First-principles data

crystal & space group & system & experimental value & functional & remark & result \\
\hline
As2B8BiP2Sb3 & Pm & - & - & mBEEF & - & hole mass (harmonic mean over directions) 0.247 m_e \\
GaInS3 & Cmc21 & freestanding sheet, 2-layer stack & - & PBEsol+D3(BJ) & doubtful & hole mass (harmonic mean over directions) 1.589 m_e \\
As2In2SSe4Te & P3m1 & m/n superlattice, m = 1, n = 1 & - & MVS & - & hole mass (harmonic mean over directions) 0.738 m_e \\
ScGaN2 & P3m1 & at 6 GPa & - & PBEsol & - & hole mass (harmonic mean over directions) 2.168 m_e \\
Al2Cl2SSe & P-1 & - & - & revTPSS & - & hole mass (harmonic mean over directions) 1.841 m_e \\
rhombohedral KNbO3 & R3m & +0.75% shear strain between [11-20] and [1-100] & - & optPBE-vdW & doubtful & hole mass (harmonic mean over directions) 1.725 m_e \\
Mg4Mn3CdS4Te4 & Cm & - & - & r2SCAN & - & hole mass (harmonic mean over directions) 0.480 m_e; largest spin moment on one atom 4.434 μB; energy of mixing from MgCdSTe and MgMnSTe in the Pmc21 structure -1.12 meV/atom \\
SnSSe & Pm & - & - & rev-vdW-DF2 & - & hole mass (harmonic mean over directions) 0.678 m_e \\
AgCdLaP2 & P3m1 & - & - & BEEF-vdW & - & hole mass (harmonic mean over directions) 0.289 m_e \\
AgC6F5 & Cmcm & +1.12% shear strain between [001] and [100] & - & rev-vdW-DF2 & - & hole mass (harmonic mean over directions) 0.972 m_e; energy relative to the unstrained cell 0.026 meV/atom; shear stress 0.039 GPa \\
CTe2 (carbon ditelluride) & P42/mnm & at 0.5 GPa & - & TM & doubtful & hole mass (harmonic mean over directions) 0.560 m_e \\
CCl6In4O & R3m & at 1 GPa & - & rVV10 & - & hole mass (harmonic mean over directions) 1.034 m_e \\
HfLi2Na2O4 & C2/m & - & - & vdW-DF2 & doubtful & hole mass (harmonic mean over directions) 1.411 m_e \\
As2BeK2Rb2 & R-3m & - & - & LDA+SOC & - & hole mass (harmonic mean over directions) 1.484 m_e; highest zone-centre vibration of the computed cell 798.6 cm⁻¹ \\
Cd2Hg3S2Te6Zn3 & C2 & - & - & PBEsol+D3 & - & hole mass (harmonic mean over directions) 0.092 m_e \\
Cl6CsNa2Sc & R3 & - & - & HSE06 & doubtful & hole mass (harmonic mean over directions) 6.377 m_e \\
6H-silicon carbide & - & applied [1-100]–[11-20] shear of +2.25% & unstrained SiC (6H, P63mc): hole mass = 1 m_e & r2SCAN & - & hole mass (harmonic mean over directions) 0.660 m_e; median energy of the optical transitions 8.011 eV; energy relative to the unstrained cell 3.391 meV/atom; shear stress 4.670 GPa \\
Mg3O4V & P2/c & - & - & r2SCAN & doubtful & hole mass (harmonic mean over directions) 3.895 m_e \\
H4K4PdPt & Cmmm & - & - & PBEsol & doubtful & hole mass (harmonic mean over directions) 0.457 m_e \\
Mg2O6TaY & R3 & - & - & PBEsol & doubtful & hole mass (harmonic mean over directions) 3.260 m_e \\
Mg2Pb3S5 & C2/m & - & - & N12 & - & hole mass (harmonic mean over directions) 0.295 m_e \\
Cl4F2SnTl2 & C2/m & - & - & vdW-DF-cx & - & hole mass (harmonic mean over directions) 0.765 m_e \\
ScGe3O6H3 & R3m & at 3 GPa & - & PBEsol & - & hole mass (harmonic mean over directions) 3.073 m_e \\
Ag2C2O6Pb & P-3 & - & - & r2SCAN+rVV10 & - & hole mass (harmonic mean over directions) 3.230 m_e \\